We ran r2SCAN+U on BaDy2NiO5 (space group Immm) and found that its unit cell volume (Z = 2) is 245.5 Å³.
When painite (CaAl9ZrO15(BO3)) is calculated with r²SCAN, the unit cell volume is 558.0 Å³ and the number of atoms in the cell is 60.
We ran PET-OMat-S (machine-learned potential) on InGaAlN3 (space group P3m1) and found that its unit cell volume (6 atoms) is 76.54 Å³ and its volume per atom is 12.76 Å³.
We ran MEAM (force field) on Ti3Ni5 (space group Amm2) and found that its unit cell volume is 205.2 Å³, its number of atoms in the cell is 16 and its volume per atom is 12.83 Å³.
When HgGeTe (space group Pmn2_1) is calculated with r²SCAN, the unit cell volume (Z = 2) is 186.9 Å³ and the volume per atom is 31.15 Å³.
When Y2VPd9 (space group P4/mmm) is calculated with r²SCAN, the unit cell volume is 195.2 Å³ and the number of atoms in the cell is 12.
We ran r²SCAN on SrTa2S4 (space group Imm2) and found that its unit cell volume (Z = 2) is 291.9 Å³.
We ran revPBE on Pb2BiNbO6 (space group P4/mmm) and found that its unit cell volume (10 atoms) is 161.5 Å³.